Computed values

Cu2Ga2La (space group P4/nmm) by HSEsol → volume of the unit cell (Z = 2) 180.5 Å³, volume per atom 18.05 Å³
calcium magnesium silicide (space group Pnma) by DFT-r2SCAN → volume of the unit cell (12 atoms) 273.6 Å³
Sc2InGaN4 (space group I4/mmm) by MACE-MPA-0 (machine-learned potential) → volume of the unit cell 184.2 Å³, number of formula units Z 2
Rb2NaLu3F12 (space group P21/m) by DFT-r2SCAN → volume of the unit cell 643.0 Å³, number of formula units Z 2, volume per atom 17.86 Å³